Calculated properties

monoclinic Ba2PbWO6 (space group C2/m); r2SCAN shifted to the HSE06 gap + SOC; theoretical onset above band gap: 0.14 eV; onset of direct absorption at 10 per μm: 3.30 eV; direct absorption at 589 nm: 0.00 per μm; efficiency of an ideal solar cell 0.5 μm thick by direct absorption: 7.1 %
Ca4MgRh (space group C2/c), (001) surface, ending in Ca over MgRh; DFT (r2SCAN); work function: 2.93 eV
monoclinic vanadyl molybdate (VMoO5) (space group Cm); GW (G₀W₀@r2SCAN); theoretical band gap: 1.29 eV [observed: VMoO5 (P4/n): optical gap 0.9 eV (direct allowed plot, lower of two edges, photoacoustic spectroscopy)]
rhombohedral SrNiH6 (space group R-3m); HSE06+BSE; energy of the lowest bright exciton: 3.106 eV; refractive index at 589 nm with excitons: 2.611
tetragonal Nb2Pd (space group P4/nmm); DFT (r2SCAN); absorption of a small sphere in water (400 to 700 nm): 11 μm²/μm³; absorption of a small sphere in water (700 to 1350 nm): 3.9 μm²/μm³
cubic SrYIr4 (space group F-43m), Na_Sr defect, 1/4 substitution; r2SCAN+D3(BJ)-ATM; substitution energy: 0.70 eV
Sc4GeS2 (space group Cmcm); DFT (r2SCAN); mean Bader basin volume (Sc): 12.9 Å³; mean Bader basin volume (Ge): 33.9 Å³; mean Bader basin volume (S): 25.2 Å³
tetragonal Rb2KHg2Cl7 (space group I4/mmm); r2SCAN+rVV10; electron density of states mass: 0.50 m_e; effective density of conduction states at 300 K: 8.9e+18 per cm³; distance to the next conduction band: 1.54 eV; hole mass: 1.2 m_e; hole density of states mass: 5.6 m_e; effective density of valence states at 300 K: 3.3e+20 per cm³
orthorhombic Gd5Si4 (space group Pnma); DFT (r2SCAN); colour CIELAB (L*): 73; colour CIELAB (a*): -1; colour CIELAB (b*): 0.00; colour CIELAB (C*): 1
tetragonal Hf5Os4Co (space group P4/mmm), +3% biaxial strain in (001), no Poisson relaxation; DFT (PBEsol); energy relative to the unstrained cell: 46.67 meV/atom; mean in-plane stress, positive in tension: 14.25 GPa
orthorhombic MgGaAlO4 (space group Imma); DFT (r2SCAN); gap slope with pressure: 41.4 meV/GPa; theoretical gap slope with log volume: -8.42 eV; theoretical least direct gap slope with log volume: -8.37 eV; hydrostatic bulk modulus: 204 GPa
triclinic C14H12N4O2S (space group P-1); r2SCAN+rVV10; mean Bader charge (C): 0.26 e; mean Bader charge (H): 0.16 e; mean Bader charge (O): -1.23 e; mean Bader charge (N): -0.85 e; mean Bader charge (S): 0.26 e
monoclinic HI2 (space group C2/m); r2SCAN+rVV10; electrons per atom (filled shells, H 1s): 1.0; band centre from the Fermi level (filled shells, H 1s): -5.37 eV; electrons per atom (filled shells, I 5p): 5.0; band centre from the Fermi level (filled shells, I 5p): -2.07 eV
chalcopyrite ZnGeAs2 (space group I-42d), As on Zn's site; r2SCAN with HSE06 band edges (remark: further charges may be stable); unpaired electrons (charge +2): 1; unpaired electrons (charge +1): 0.00; unpaired electrons (charge -1): 0.00
C13H17NO3 (space group P-1); hybrid DFT (HSE06); theoretical band gap: 3.85 eV
orthorhombic arsenic pentachloride (AsCl5) (space group Pmmn); r2SCAN+rVV10; energy above hull: 20 meV/atom; cohesive energy: 2.26 eV/atom; density: 2.55 g/cm³
triclinic ZnSnF4 (space group P-1), (1-11) surface plane; r2SCAN+rVV10; surface energy: 0.47 J/m²
Mg3RhPd2 (space group P4/mmm); DFT (r2SCAN); field gradient Vzz (Rh): 2.37 ×10²¹ V/m²; field gradient's asymmetry (Rh): 0.00; field gradient Vzz (Pd): -2.73 ×10²¹ V/m²; field gradient's asymmetry (Pd): 0.00; quadrupole coupling size (Pd): 43.5 MHz; highest NQR line (Pd): 13.1 MHz
monoclinic Y2MgVO6 (space group C2/m); r2SCAN+U; distance to the next valence band of its spin: 1.43 eV
rhombohedral KOs(PO4)2 (space group R-3); DFT (r2SCAN); sizes of spin moments (with spin-orbit coupling, Os): 1.29 μB
trigonal BaCu5Al (space group P-3); DFT (r2SCAN); volume: 19.2 Å³ per atom
orthorhombic BaAg2SiSe4 (space group I222); r2SCAN+rVV10 and r2SCAN; elastic constant (C11): 99.3 GPa; elastic constant (C12): 46.8 GPa; elastic constant (C13): 33.5 GPa; elastic constant (C22): 53.4 GPa; elastic constant (C23): 26.1 GPa; elastic constant (C33): 52.4 GPa
hexagonal CaNi2Rh3 (space group P6/mmm); DFT (r2SCAN); permittivity at 633 nm (ε1): -15; permittivity at 633 nm (ε2): 25
NdSe (100)/GaSb (100), lattice match 2; r2SCAN+rVV10 (remark: this method failed a lab check: work of separation); work of separation: 1.47 J/m²